Simulation summary

CaSrNI (space group P-3m1, No. 164), -1.5% (0001) biaxial strain by AM05 → strain energy 4.163 meV atom⁻¹, mean biaxial stress (tension positive) -1.877 GPa
C2HgN2Se2 (space group P21/c, No. 14), under uniaxial strain of -3% in the [010] direction, other dimensions fixed by PET-OMAD-S+D3(BJ) (machine-learned potential) → strain energy 1.530 meV atom⁻¹, tension-positive uniaxial stress -0.919 GPa
ordered In0.75Ga0.25Se (space group R3m, No. 160), ε_[11-20] = +0.8%, uniaxial by r²SCAN+D3(BJ) → strain energy 0.363 meV atom⁻¹, tension-positive uniaxial stress 0.511 GPa
SnO (space group Pmn21, No. 31), -1% (001) biaxial strain by DFT-LDA (remark: doubtful: it relaxed to a cell whose proportions differ from the given one's by over 8%) → strain energy 0.802 meV atom⁻¹, mean biaxial stress (tension positive) -0.676 GPa
CuAu-ordered GaAlAs2 (space group P-4m2), -2.25% biaxial strain in the (100) plane by optPBE-vdW → strain energy 10.81 meV atom⁻¹, mean biaxial stress (tension positive) -3.240 GPa
ZnAl2O4 spinel (space group Fd-3m), -2% biaxial strain in the (110) plane by r²SCAN → strain energy 10.23 meV atom⁻¹, mean biaxial stress (tension positive) -8.821 GPa
AsP3 (space group R3m), -2.25% biaxial strain in the (0001) plane, other dimensions held by rev-vdW-DF2 (remark: doubtful) → strain energy 11.53 meV atom⁻¹
Cd3Zn3Se5Te (space group P3m1), +0.8% biaxial strain in the (0001) plane by Stillinger-Weber (force field) → strain energy 1.254 meV atom⁻¹, mean biaxial stress (tension positive) 0.965 GPa
BeCd2Te3 (space group P3m1), -1.2% biaxial strain in the (0001) plane by r²SCAN → strain energy 2.100 meV atom⁻¹, mean biaxial stress (tension positive) -0.923 GPa
TaLuO4 (space group P2/c, No. 13), under uniaxial strain of +2.4% in the [010] direction, other dimensions fixed by GGA-PBEsol → strain energy 2.742 meV atom⁻¹, tension-positive uniaxial stress 2.805 GPa
chalcopyrite GaCuTe2 (space group I-42d, No. 122), under uniaxial strain of +3% in the [100] direction, other dimensions fixed by PET-OMat-S (machine-learned potential) → strain energy 5.135 meV atom⁻¹, tension-positive uniaxial stress 1.921 GPa
ordered Cd0.4Hg0.4Zn0.2Se0.6S0.4 (space group Cm, No. 8), +2% (100) biaxial strain by PET-OMat-S (machine-learned potential) → strain energy 4.914 meV atom⁻¹, mean biaxial stress (tension positive) 1.425 GPa
Mo3S4Te2 (space group P3m1), -3% biaxial strain in the (0001) plane by PET-OMat-S+D3(BJ) (machine-learned potential) → strain energy 25.95 meV atom⁻¹, mean biaxial stress (tension positive) -6.517 GPa
γ-TiAl (space group P4/mmm), +2.25% uniaxial strain along [110] by EAM (force field) → strain energy 0.856 meV atom⁻¹, tension-positive uniaxial stress 0.685 GPa
L10 FePt (space group P4/mmm), +1.5% shear strain between [110] and [001] by MEAM (force field) → strain energy 0.998 meV atom⁻¹, τ_shear 1.599 GPa
Cu7Pt5 (space group Cm, No. 8), +3% (001) biaxial strain by MEAM (force field) → strain energy 9.123 meV atom⁻¹, mean biaxial stress (tension positive) 3.537 GPa